Calculated properties

Within r2SCAN meta-GGA, Ga5AlN2As4 (Cm) is found to have a mean N–neighbor distance (4 nearest neighbors) of 2.066 angstrom.